| Formula | Space group | Method | Volume of the unit cell [Å³] | Number of atoms in the cell | Volume per atom [Å³] |
|---|---|---|---|---|---|
| TaNbSe | P4mm | rVV10 | 118.6 | 6 | 19.77 |